MgMn5Ir2 (space group Amm2); DFT (PBE) (remark: doubtful; another spin order may be lower); net moment per formula unit: 6.67 μB
TiSr2LiN3 (space group P4/nmm); DFT (r2SCAN); total magnetic moment: 0.00 μB per formula unit
WNbKO6 (space group Ima2); r2SCAN+U; total spin moment per formula unit: 0.00 μB
rock-salt chromium mononitride (space group Fm-3m); revTPSS (remark: in its own antiferromagnetic order); net magnetic moment: 0.00 μB per formula unit